DFT results

Boltzmann equation in r2SCAN, with C's mass set to 1 gives zirconium platinum carbide (Zr3PtC) [#63] (temperature: 300, mass of: C, mass: 1.0) (remark: without scattering by electrons; metallic, and in good metals electrons carry most of the heat; the lattice part leaves out scattering by electrons, so may be too high) an orientation-averaged phonon thermal conductivity at 300 K from the Boltzmann transport equation using r²SCAN and a modified mass for one element of 5.68 W m-1 K-1, a phonon thermal conductivity κph in the highest-κ direction at 300 K, from the Boltzmann equation with r2SCAN and a modified mass for one element of 7.05 W m-1 K-1, a lattice thermal conductivity along the least conductive direction at 300 K (BTE, r2SCAN, one element's atomic mass modified) of 4.35 W m-1 K-1, a κL,max/κL,min at 300 K (r²SCAN, BTE, mass of one element modified) of 1.62, a r2SCAN BTE isotope-pure κph at T = 300 K, averaged over directions, with one element assigned a different mass of 5.86 W m-1 K-1 and a lattice thermal conductivity along the a axis at 300 K from the Boltzmann transport equation in r2SCAN with the atomic mass of one element changed of 7.05 W m-1 K-1.
Boltzmann equation in r2SCAN+rVV10, with P's mass set to 74.9 predicts that PSe2 [#4] (temperature: 300, mass of: P, mass: 74.9) has an orientation-averaged phonon thermal conductivity at 300 K from the Boltzmann transport equation using r²SCAN and a modified mass for one element of 0.85 W m-1 K-1, a phonon thermal conductivity κph in the highest-κ direction at 300 K, from the Boltzmann equation with r2SCAN and a modified mass for one element of 1.14 W m-1 K-1, a lattice thermal conductivity along the least conductive direction at 300 K (BTE, r2SCAN, one element's atomic mass modified) of 0.64 W m-1 K-1, a κL,max/κL,min at 300 K (r²SCAN, BTE, mass of one element modified) of 1.78, a r2SCAN BTE isotope-pure κph at T = 300 K, averaged over directions, with one element assigned a different mass of 0.86 W m-1 K-1 and an average phonon linewidth-to-frequency ratio at 300 K from the r2SCAN Boltzmann transport equation with the mass of one element modified of 1.50 %.
Boltzmann equation in r2SCAN, with Re's mass set to 300 predicts that rhenium aluminum silicide (ReAlSi) [#107] (temperature: 300, mass of: Re, mass: 300.0) has an orientation-averaged phonon thermal conductivity at 300 K from the Boltzmann transport equation using r²SCAN and a modified mass for one element of 23.06 W m-1 K-1, a phonon thermal conductivity κph in the highest-κ direction at 300 K, from the Boltzmann equation with r2SCAN and a modified mass for one element of 23.41 W m-1 K-1, a lattice thermal conductivity along the least conductive direction at 300 K (BTE, r2SCAN, one element's atomic mass modified) of 22.37 W m-1 K-1, a κL,max/κL,min at 300 K (r²SCAN, BTE, mass of one element modified) of 1.05, a r2SCAN BTE isotope-pure κph at T = 300 K, averaged over directions, with one element assigned a different mass of 23.32 W m-1 K-1 and an average phonon linewidth-to-frequency ratio at 300 K from the r2SCAN Boltzmann transport equation with the mass of one element modified of 0.72 %.
Boltzmann equation in r2SCAN, with S's mass set to 79 predicts that Ag2InGaS4 [I-42m] (temperature: 300, mass of: S, mass: 79.0) has an orientation-averaged phonon thermal conductivity at 300 K from the Boltzmann transport equation using r²SCAN and a modified mass for one element of 1.06 W m-1 K-1, a phonon thermal conductivity κph in the highest-κ direction at 300 K, from the Boltzmann equation with r2SCAN and a modified mass for one element of 1.20 W m-1 K-1, a lattice thermal conductivity along the least conductive direction at 300 K (BTE, r2SCAN, one element's atomic mass modified) of 0.77 W m-1 K-1, a κL,max/κL,min at 300 K (r²SCAN, BTE, mass of one element modified) of 1.56, a r2SCAN BTE isotope-pure κph at T = 300 K, averaged over directions, with one element assigned a different mass of 1.06 W m-1 K-1 and an average phonon linewidth-to-frequency ratio at 300 K from the r2SCAN Boltzmann transport equation with the mass of one element modified of 6.15 %.
Boltzmann equation in r2SCAN+rVV10, with Mg's mass set to 112.4 predicts that cesium magnesium telluride (Cs2Mg3Te4) [#72] (temperature: 300, mass of: Mg, mass: 112.4) has an orientation-averaged phonon thermal conductivity at 300 K from the Boltzmann transport equation using r²SCAN and a modified mass for one element of 0.74 W m-1 K-1, a phonon thermal conductivity κph in the highest-κ direction at 300 K, from the Boltzmann equation with r2SCAN and a modified mass for one element of 0.88 W m-1 K-1, a lattice thermal conductivity along the least conductive direction at 300 K (BTE, r2SCAN, one element's atomic mass modified) of 0.56 W m-1 K-1, a κL,max/κL,min at 300 K (r²SCAN, BTE, mass of one element modified) of 1.57, a r2SCAN BTE isotope-pure κph at T = 300 K, averaged over directions, with one element assigned a different mass of 0.75 W m-1 K-1 and an average phonon linewidth-to-frequency ratio at 300 K from the r2SCAN Boltzmann transport equation with the mass of one element modified of 2.05 %.